Calculations on ScHf3Co2 (Pmc21) with r²SCAN yield an interband imaginary permittivity ε″ at 0.5 eV of 51, an interband imaginary permittivity ε″ at 0.75 eV of 27, an interband imaginary permittivity ε″ at 1 eV of 21, an interband imaginary permittivity ε″ at 1.25 eV of 21, an interband imaginary permittivity ε″ at 1.5 eV of 23 and an interband imaginary permittivity ε″ at 2 eV of 22.
Calculations on Sn$_{11}$La$_5$ (Immm, no. 71) with r²SCAN yield an interband imaginary permittivity ε″ at 0.5 eV of 73, an interband imaginary permittivity ε″ at 0.75 eV of 49, an interband imaginary permittivity ε″ at 1 eV of 40, an interband imaginary permittivity ε″ at 1.25 eV of 31, an interband imaginary permittivity ε″ at 1.5 eV of 26 and an interband imaginary permittivity ε″ at 2 eV of 19.
With r²SCAN, we obtain for Ti2Rh5Al (Pbam) an interband imaginary permittivity ε″ at 3 eV of 34 and an interband imaginary permittivity ε″ at 5 eV of 8.6.
Calculations on GaZnBa (P$\bar{6}$m2, no. 187) with r²SCAN yield an interband imaginary permittivity ε″ at 0.5 eV of 16, an interband imaginary permittivity ε″ at 0.75 eV of 26, an interband imaginary permittivity ε″ at 1 eV of 34, an interband imaginary permittivity ε″ at 1.25 eV of 25, an interband imaginary permittivity ε″ at 1.5 eV of 20 and an interband imaginary permittivity ε″ at 2 eV of 8.6.
With r²SCAN, we obtain for Pd$_4$VTi$_5$ (P4/mmm, no. 123) an interband imaginary permittivity ε″ at 3 eV of 15 and an interband imaginary permittivity ε″ at 5 eV of 10.
With r²SCAN, we obtain for KPt5 (P6/mmm) an interband imaginary permittivity ε″ at 0.5 eV of 93, an interband imaginary permittivity ε″ at 0.75 eV of 64, an interband imaginary permittivity ε″ at 1 eV of 51, an interband imaginary permittivity ε″ at 1.25 eV of 41, an interband imaginary permittivity ε″ at 1.5 eV of 29 and an interband imaginary permittivity ε″ at 2 eV of 19.
With r²SCAN, we obtain for SrCoNi (Imma) an interband imaginary permittivity ε″ at 0.5 eV of 23, an interband imaginary permittivity ε″ at 0.75 eV of 35, an interband imaginary permittivity ε″ at 1 eV of 42, an interband imaginary permittivity ε″ at 1.25 eV of 32, an interband imaginary permittivity ε″ at 1.5 eV of 24 and an interband imaginary permittivity ε″ at 2 eV of 19.
With r²SCAN, we obtain for AgRu$_2$Sc$_3$ (P4/mmm, no. 123) an interband imaginary permittivity ε″ at 0.5 eV of 92, an interband imaginary permittivity ε″ at 0.75 eV of 39, an interband imaginary permittivity ε″ at 1 eV of 21, an interband imaginary permittivity ε″ at 1.25 eV of 21, an interband imaginary permittivity ε″ at 1.5 eV of 16 and an interband imaginary permittivity ε″ at 2 eV of 12.
With r²SCAN, we obtain for Cu$_2$PdZr (Pmmn, no. 59) an interband imaginary permittivity ε″ at 3 eV of 17 and an interband imaginary permittivity ε″ at 5 eV of 11.
Calculations on Ru$_2$NbTi (P4/mmm, no. 123) with r²SCAN yield an interband imaginary permittivity ε″ at 3 eV of 30 and an interband imaginary permittivity ε″ at 5 eV of 17.
Calculations on Au$_6$Cu$_5$Mg (Immm, no. 71) with r²SCAN yield an interband imaginary permittivity ε″ at 3 eV of 8.8 and an interband imaginary permittivity ε″ at 5 eV of 4.6.
Calculations on ReNbSi (P$\bar{6}$2m, no. 189) with r²SCAN yield an interband imaginary permittivity ε″ at 0.5 eV of 56, an interband imaginary permittivity ε″ at 0.75 eV of 39, an interband imaginary permittivity ε″ at 1 eV of 33, an interband imaginary permittivity ε″ at 1.25 eV of 22, an interband imaginary permittivity ε″ at 1.5 eV of 18 and an interband imaginary permittivity ε″ at 2 eV of 25.